Calculated properties

compound  symmetry  functional  result
molybdenum  -  DFT-PBE  volume of the unit cell 31.63 Å³; number of atoms in the cell 2; volume per atom 15.82 Å³
tetragonal perovskite lead(II) titanate  -  DFT-PBE  unit-cell volume (5 atoms) 70.26 Å³; volume per atom 14.05 Å³
UFe3B2  P6/mmm  DFT-PBEsol  volume of the conventional unit cell (Z = 1) 61.68 Å³
RbTl2WF6  C2/m, #12  r2SCAN+U  unit cell volume 389.8 Å³; number of atoms in the cell 20
HfZrTiTe6  R3, #146  DFT (LDA)  cell volume V (hexagonal axes, Z = 3) 732.1 Å³; volume per atom 27.12 Å³
SrCaS2  P4/mmm  rVV10  unit-cell volume 102.2 Å³; number of formula units Z 1; volume per atom 25.56 Å³
CsCu2Sb  C2/m, #12  vdW-DF3-opt2  volume of the unit cell (16 atoms) 475.2 Å³
Cu3VS3  P42/mnm, #136  r2SCAN+rVV10  unit-cell volume (28 atoms) 464.8 Å³